{"formula": "Hg(NO3)(OH)", "sg": "No. 14", "case": "substitutional fluorine on the oxygen site (FO), 4e site (0.11, 0.63, 0.9)", "xc": "r2SCAN+rVV10 with HSE06 band edges", "E(+/−) - E_VBM [eV]": 2.40, "E_CBM - E(+/−) [eV]": 1.39}
{"formula": "ScInS2", "sg": "No. 194", "case": "-3% equibiaxial strain in (0001)", "xc": "DFT-HSE06", "lattice strain Δd/d0 of the (0001) planes [%]": 1.398}
{"formula": "Ta6FeIn", "sg": "No. 200", "xc": "DFT-r2SCAN", "calculated E_gap [eV]": 0.00}
{"formula": "PbB2ZrS6", "sg": "R-3", "xc": "DFT-PBEsol", "conduction-band effective mass [m0]": 0.40}
{"formula": "a-Te-Ge-Sb-Si (28 at.% Ge, 7 at.% Sb and 6 at.% Si, balance Te)", "xc": "r2SCAN with HSE06's shift", "remark": "a learned potential made the glass", "refractive index n at λ = 1550 nm": 4.396}
{"formula": "La7In3N2", "sg": "No. 65", "xc": "r2SCAN+rVV10", "E_f [eV per atom]": -0.96}
{"formula": "SrLaCu2", "sg": "R3m", "xc": "r2SCAN+rVV10", "cell volume per atom [Å³ per atom]": 29.0}
{"formula": "CsLi2ErI6", "sg": "No. 148", "xc": "DFT-HSE06", "remark": "4f levels left out", "calculated smallest direct gap [eV]": 4.59, "calculated band gap with SOC [eV]": 4.03, "calculated lowest direct bandgap including spin-orbit interaction [eV]": 4.20}